Simulation summary

Compound	Space group	Method	Total magnetic moment per atom [Bohr magnetons per atom]
Cr1 Mn2	P6$_{3}$/mmc	r2SCAN	0.00